Simulation summary

At the r2SCAN meta-GGA level, a MgPd11P2(113) slab (space group P4/mmm, no. 123) shows a surface energy σ of 1.46 J/m^2.
At the r2SCAN meta-GGA level, a γ′-Fe4N(111) slab (space group Pm-3m, no. 221) (half a plane of N termination above 4 Fe) shows a surface energy σ of 2.11 J/m^2.
According to r²SCAN+rVV10, a BaMg2Sb2(101) slab (space group I4/mmm, no. 139) (Sb termination above Mg) has a surface energy σ of 0.70 J/m^2.
According to r2SCAN meta-GGA, a CuCo3O6(111) slab (space group C2/m, no. 12) has a surface energy σ of 0.98 J/m^2.
According to r2SCAN meta-GGA, a perovskite HoScO3(100) slab has a surface energy σ of 1.47 J/m^2.
Measurements on ZrO2 (phase not stated) find a mean surface energy of 0.6 J/m². At the r2SCAN meta-GGA level, an orthorhombic-I ZrO2(101) slab (space group Pbca, no. 61) shows a surface energy σ of 1.54 J/m^2.
According to r2SCAN meta-GGA, the (11-21) surface of YZr2B6 (space group P6/mmm) has a surface energy σ of 2.54 J/m^2.
At the r2SCAN meta-GGA level, the (101) surface of AgMgF5 (space group Imma) (remark: may be polar) shows a surface energy σ of 0.37 J/m^2.